DFT results

SrCu2Ga (R-3m) by PET-OMat-S (machine-learned potential) → volume of the unit cell (hexagonal axes) 254.3 Å³, number of formula units Z 3, volume per atom 21.19 Å³